DFT results

Task: estimate the PET-MAD-S 1.6 (machine-learned potential) result for orthorhombic SrAu₂SiS₄ in I222.
Answer: cell volume 378.5 Å³ and number of atoms in the cell 16

Q: What does HSE06 give for tetragonal HfPdCuSi₂ in I4̄m2?
A: The cell volume (10 atoms) is 148.7 Å³.